Computed values

compound & symmetry & theory & result \\
\hline
scandium oxide & R-3c & SCAN & unit cell volume (hexagonal axes, Z = 6) 348.3 Å³ \\
B6P3AsSb2 & P3m1 & PET-MAD-S 1.6 (machine-learned potential) & unit cell volume (Z = 1) 169.0 Å³ \\
Rb4ZrTe3Se & Pnma & DFT (r2SCAN) & unit cell volume 1602 Å³; number of atoms in the cell 36 \\
fluorite cadmium fluoride & Fm-3m & optB88-vdW & unit cell volume 160.4 Å³; number of atoms in the cell 12 \\
FeCr2O8 & C2/m & r2SCAN+U & unit cell volume (Z = 2) 297.0 Å³ \\
BeTe & F-43m & GAM & unit cell volume (8 atoms) 188.8 Å³; volume per atom 23.60 Å³ \\
praseodymium iron germanide PrFeGe2 & Cmcm & DFT-PBEsol & unit cell volume (16 atoms) 285.8 Å³; volume per atom 17.86 Å³ \\
CaLa2Si2Te2 & P-3m1 & DFT (r2SCAN) & unit cell volume (7 atoms) 197.8 Å³ \\
Nb6CP2 & C2/m & DFT-PBEsol & unit cell volume (Z = 2) 267.1 Å³ \\
barium gold vanadium selenide BaAu2VSe4 & I222 & SevenNet-l3i5 (machine-learned potential) & unit cell volume 452.3 Å³; number of atoms in the cell 16 \\
C10H12As2O4 & P-1 & r2SCAN+D3(BJ) & unit cell volume (Z = 1) 300.2 Å³ \\
lanthanum hafnium oxide La3HfO & Pm-3m & r2SCAN+rVV10 & unit cell volume (Z = 1) 129.0 Å³ \\
BiNiO4 & I41md & r2SCAN+U & unit cell volume 281.8 Å³; number of atoms in the cell 24 \\
NbWCN & P3m1 & DFT (r2SCAN) & unit cell volume (4 atoms) 42.78 Å³; volume per atom 10.69 Å³ \\
wurtz-stannite Li2CdGeO4 & - & DFT (r2SCAN) & unit cell volume 185.6 Å³; number of formula units Z 2 \\
Sb8Te9 & R-3m & r2SCAN+rVV10 & unit cell volume (hexagonal axes) 1660 Å³; number of atoms in the cell 51 \\